Calculated properties

Experiment gives MgSe (phase not stated) a standard entropy of 62.8 J/(mol K) (298 K). Experiment gives MgSe (rock salt, Fm-3m) a heat capacity of 47.98 J/(mol K) (298 K). Calculations on magnesium selenide (MgSe) (Pmmn, No. 59) with GGA-PBEsol yield a lowest optical phonon frequency at Γ (imaginary shown as negative) of 34.78 cm-1, a directionally averaged linear coefficient of thermal expansion (CTE) at 300 K of 1.689 ppm/K, an overall Grueneisen parameter (T = 300 K) of 0.114, an isobaric heat capacity at 300 K of 46.04 J/(mol K) and an entropy at 298.15 K of 68.76 J/(mol K).